V$_{4}$CaO$_{10}$ (Pmm2) by r²SCAN+U → hull distance 39 meV/atom, density 3.45 g/cm³
Ru3As7P5 (P1), +3% uniaxial strain along [010], other dimensions held by PBE0 → calculated band gap 2.0 eV
SrNH (Pnma), Na on Sr's site by DD-RSH-CAM → (+1/-1) CTL above the VBM 1.08 eV, (+1/-1) CTL below the CBM 3.03 eV
GaIrNiHf (F$\bar{4}$3m) by DFT-r2SCAN (remark: metallic, and in good metals electrons carry most of the heat) → Pugh's ratio B/G 4.18, longitudinal wave velocity 4.37 km s⁻¹, v$_{t}$ 1.86 km s⁻¹, Debye sound velocity v$_{D}$ 2.10 km s⁻¹, Debye temperature 254 K, κ$_{min}$ 0.74 W m⁻¹ K⁻¹